r²SCAN+D4 gives GaBN2 (P-6m2) a V/N of 13 Å³/atom.
r²SCAN with spin–orbit coupling gives the calcium tungsten oxide Ca2WO5 (Pnma) a magnitude of the valence-band spin splitting of 0.00 meV, a k-linear spin-splitting coefficient of the valence band of 0.00 eV Å, a SOC-induced conduction-band spin splitting of 0.00 meV and a SOC-induced spin-splitting parameter α (conduction band) of 0.00 eV Å.
r²SCAN+SOC predicts that Au6TeSe6 (R-3m) has a formation energy of 0.1 eV/atom.
r2SCAN predicts that Ti6Si2As (P-62m) has a phonon-limited basal-plane resistivity at 300 K of 65.53 micro-ohm cm, a c-axis electron-phonon resistivity at 300 K of 15.02 micro-ohm cm, a dimensionless electron–phonon coupling λ_el-ph of 0.144 and an electron mean free path at 300 K of 10.13 nm.
r²SCAN+rVV10 gives La6Ge2PTe3 (C2/m) an imaginary part of the interband dielectric function at 0.5 eV of 0.79, an imaginary part of the interband dielectric function at 0.75 eV of 1.4, an imaginary part of the interband dielectric function at 1 eV of 6.3, an imaginary part of the interband dielectric function at 1.25 eV of 9.1, an imaginary part of the interband dielectric function at 1.5 eV of 9.0 and an imaginary part of the interband dielectric function at 2 eV of 5.8.
LDA gives the lithium silver selenide Li5AgSe4 (C2/m) a mean density of states in a window of roughly ±0.2 eV centred on E_F of 0.170 states/eV per atom.
r2SCAN gives the lanthanum iridium zinc arsenide La2Ir4ZnAs3 (P-4m2) a 5d orbital population per La atom (occupied states) of 2.3, an occupied La 5d band centre relative to E_F of -3.17 eV, a 4f orbital population per La atom (occupied states) of 0.2, an occupied La 4f band centre relative to E_F of -2.12 eV, a 5d orbital population per Ir atom (occupied states) of 8.0 and an occupied Ir 5d band centre relative to E_F of -3.20 eV.
PET-OMat-S (machine-learned potential) predicts that the gold aluminum gallium selenide Au3Al2GaSe6 (C2/m) (remark: doubtful: the cells may differ in a second way, such as a distortion that only some of them made, so their differences needn't come from the stated change) has a mixing energy relative to AuAlSe2 and AuGaSe2 in the R-3m structure of 0.674 meV per atom.